Calculated properties

scheelite-type barium molybdate(VI) in I4_1/a (using the r²SCAN-relaxed structure) was studied in RPA, where its energy of formation equals -2.65 eV per atom. Experimentally, it has a formation enthalpy of -373.8 kcal/mol (298 K).
Sr2AuP in Fm-3m was studied in r²SCAN+rVV10, where its volume equals 26.0 Å³ per atom.